DFT results

DFT-r2SCAN gives Sr2GaGeN (P21/m) a u<sub>rms</sub>(Ge) along a at 298 K of 0.091 Å, a Ge rms displacement from equilibrium along b, ⟨u_b²⟩^(1/2), at 298 K of 0.083 Å, an rms displacement of Ge along c at 298 K of 0.115 Å, a u<sub>rms</sub>(N) along a at 298 K of 0.086 Å, a N rms displacement from equilibrium along b, ⟨u_b²⟩^(1/2), at 298 K of 0.102 Å and an rms displacement of N along c at 298 K of 0.109 Å.

r²SCAN+U gives ZnVSiO<sub>5</sub> (P-1, no. 2) a u<sub>rms</sub>(Si) along a at 298 K of 0.055 Å, a Si rms displacement from equilibrium along b, ⟨u_b²⟩^(1/2), at 298 K of 0.062 Å, an rms displacement of Si along c at 298 K of 0.068 Å, a u<sub>rms</sub>(O) along a at 298 K of 0.074 Å, an O rms displacement from equilibrium along b, ⟨u_b²⟩^(1/2), at 298 K of 0.081 Å and an rms displacement of O along c at 298 K of 0.084 Å.

r²SCAN+rVV10 predicts that MgZnSnSe<sub>4</sub> (I-4, no. 82) has an rms displacement of Se along c at 298 K of 0.111 Å and a Se RMS displacement ⊥ c at 298 K of 0.117 Å.

DFT-r2SCAN gives Ca<sub>2</sub>BiInO<sub>6</sub> (R-3, no. 148) an rms displacement of Ca along c at 298 K of 0.127 Å, a Ca RMS displacement ⊥ c at 298 K of 0.086 Å, an rms displacement of Bi along c at 298 K of 0.067 Å, a Bi RMS displacement ⊥ c at 298 K of 0.059 Å, an rms displacement of In along c at 298 K of 0.072 Å and an In RMS displacement ⊥ c at 298 K of 0.063 Å.

DFT-r2SCAN predicts that K2ZnSi2O6 (C2221) has a u<sub>rms</sub>(K) along a at 298 K of 0.133 Å, a K rms displacement from equilibrium along b, ⟨u_b²⟩^(1/2), at 298 K of 0.146 Å, an rms displacement of K along c at 298 K of 0.136 Å, a u<sub>rms</sub>(Zn) along a at 298 K of 0.098 Å, a Zn rms displacement from equilibrium along b, ⟨u_b²⟩^(1/2), at 298 K of 0.082 Å and an rms displacement of Zn along c at 298 K of 0.088 Å.

DFT-r2SCAN gives Ba<sub>2</sub>RhTaO<sub>6</sub> (P6<sub>3</sub>/mmc, no. 194) an rms displacement of Ba along c at 298 K of 0.086 Å, a Ba RMS displacement ⊥ c at 298 K of 0.078 Å, an rms displacement of Rh along c at 298 K of 0.050 Å, a Rh RMS displacement ⊥ c at 298 K of 0.053 Å, an rms displacement of Ta along c at 298 K of 0.052 Å and a Ta RMS displacement ⊥ c at 298 K of 0.053 Å.

DFT-r2SCAN gives Ba<sub>3</sub>Ga<sub>3</sub>TaSi<sub>2</sub>O<sub>14</sub> (BTGS) (P321, no. 150) an rms displacement of Si along c at 298 K of 0.070 Å, a Si RMS displacement ⊥ c at 298 K of 0.072 Å, an rms displacement of O along c at 298 K of 0.091 Å and an O RMS displacement ⊥ c at 298 K of 0.099 Å.

DFT-r2SCAN gives GdTa3O9 (C2/m) a u<sub>rms</sub>(Gd) along a at 298 K of 0.081 Å, a Gd rms displacement from equilibrium along b, ⟨u_b²⟩^(1/2), at 298 K of 0.064 Å, an rms displacement of Gd along c at 298 K of 0.062 Å, a u<sub>rms</sub>(Ta) along a at 298 K of 0.054 Å, a Ta rms displacement from equilibrium along b, ⟨u_b²⟩^(1/2), at 298 K of 0.057 Å and an rms displacement of Ta along c at 298 K of 0.055 Å.

r²SCAN+rVV10 gives CuScTe2 (C2/m) a u<sub>rms</sub>(Te) along a at 298 K of 0.095 Å, a Te rms displacement from equilibrium along b, ⟨u_b²⟩^(1/2), at 298 K of 0.099 Å and an rms displacement of Te along c at 298 K of 0.097 Å.

r²SCAN+rVV10 gives Cs2HgSe2 (Pbam) a u<sub>rms</sub>(Cs) along a at 298 K of 0.186 Å, a Cs rms displacement from equilibrium along b, ⟨u_b²⟩^(1/2), at 298 K of 0.165 Å, an rms displacement of Cs along c at 298 K of 0.174 Å, a u<sub>rms</sub>(Hg) along a at 298 K of 0.169 Å, a Hg rms displacement from equilibrium along b, ⟨u_b²⟩^(1/2), at 298 K of 0.181 Å and an rms displacement of Hg along c at 298 K of 0.176 Å.

r²SCAN+rVV10 predicts that Mg<sub>2</sub>In<sub>2</sub>Se<sub>5</sub> (P-3m1, no. 164) has an rms displacement of Mg along c at 298 K of 0.132 Å, a Mg RMS displacement ⊥ c at 298 K of 0.132 Å, an rms displacement of In along c at 298 K of 0.130 Å, an In RMS displacement ⊥ c at 298 K of 0.119 Å, an rms displacement of Se along c at 298 K of 0.120 Å and a Se RMS displacement ⊥ c at 298 K of 0.118 Å.

r²SCAN+U+rVV10 gives VBr<sub>2</sub> (vanadium(II) bromide) (P-3m1, no. 164) an rms displacement of V along c at 298 K of 0.120 Å, a V RMS displacement ⊥ c at 298 K of 0.102 Å, an rms displacement of Br along c at 298 K of 0.117 Å and a Br RMS displacement ⊥ c at 298 K of 0.110 Å.

DFT-r2SCAN gives LuSn<sub>2</sub> (Cmcm, no. 63) a u<sub>rms</sub>(Lu) along a at 298 K of 0.084 Å, a Lu rms displacement from equilibrium along b, ⟨u_b²⟩^(1/2), at 298 K of 0.088 Å, an rms displacement of Lu along c at 298 K of 0.089 Å, a u<sub>rms</sub>(Sn) along a at 298 K of 0.091 Å, a Sn rms displacement from equilibrium along b, ⟨u_b²⟩^(1/2), at 298 K of 0.106 Å and an rms displacement of Sn along c at 298 K of 0.088 Å.

DFT-r2SCAN predicts that FeGa (R-3m, no. 166) has an rms displacement of Fe along c at 298 K of 0.077 Å, a Fe RMS displacement ⊥ c at 298 K of 0.077 Å, an rms displacement of Ga along c at 298 K of 0.090 Å and a Ga RMS displacement ⊥ c at 298 K of 0.091 Å.

DFT-r2SCAN predicts that monoclinic silver carbonate has a u<sub>rms</sub>(O) along a at 298 K of 0.161 Å, an O rms displacement from equilibrium along b, ⟨u_b²⟩^(1/2), at 298 K of 0.109 Å and an rms displacement of O along c at 298 K of 0.132 Å.

DFT-r2SCAN predicts that Lu<sub>3</sub>BiO<sub>3</sub> (C2/m, no. 12) has a u<sub>rms</sub>(Lu) along a at 298 K of 0.077 Å, a Lu rms displacement from equilibrium along b, ⟨u_b²⟩^(1/2), at 298 K of 0.072 Å, an rms displacement of Lu along c at 298 K of 0.090 Å, a u<sub>rms</sub>(Bi) along a at 298 K of 0.079 Å, a Bi rms displacement from equilibrium along b, ⟨u_b²⟩^(1/2), at 298 K of 0.077 Å and an rms displacement of Bi along c at 298 K of 0.089 Å.

DFT-r2SCAN predicts that CaHf(AsO<sub>4</sub>)<sub>2</sub> (I-4m2, no. 119) has an rms displacement of Ca along c at 298 K of 0.064 Å, a Ca RMS displacement ⊥ c at 298 K of 0.071 Å, an rms displacement of Hf along c at 298 K of 0.053 Å, a Hf RMS displacement ⊥ c at 298 K of 0.066 Å, an rms displacement of As along c at 298 K of 0.051 Å and an As RMS displacement ⊥ c at 298 K of 0.065 Å.

DFT-r2SCAN predicts that Cu<sub>2</sub>PdO<sub>4</sub> (P-1, no. 2) has a u<sub>rms</sub>(O) along a at 298 K of 0.078 Å, an O rms displacement from equilibrium along b, ⟨u_b²⟩^(1/2), at 298 K of 0.074 Å and an rms displacement of O along c at 298 K of 0.076 Å.

DFT-r2SCAN gives MgSeO<sub>4</sub> (magnesium selenate) (Cmce, no. 64) a u<sub>rms</sub>(Mg) along a at 298 K of 0.098 Å, a Mg rms displacement from equilibrium along b, ⟨u_b²⟩^(1/2), at 298 K of 0.087 Å, an rms displacement of Mg along c at 298 K of 0.090 Å, a u<sub>rms</sub>(Se) along a at 298 K of 0.076 Å, a Se rms displacement from equilibrium along b, ⟨u_b²⟩^(1/2), at 298 K of 0.072 Å and an rms displacement of Se along c at 298 K of 0.063 Å.

r²SCAN+rVV10 gives Pt<sub>2</sub>Te<sub>3</sub> (R-3m, no. 166) an rms displacement of Pt along c at 298 K of 0.086 Å, a Pt RMS displacement ⊥ c at 298 K of 0.069 Å, an rms displacement of Te along c at 298 K of 0.088 Å and a Te RMS displacement ⊥ c at 298 K of 0.078 Å.